MACE-MPA-0 (machine-learned potential) gives tetragonal Zr2Co [I4/mcm, #140] a lowest optical phonon at the zone centre (negative if imaginary) of 91.87 cm⁻¹.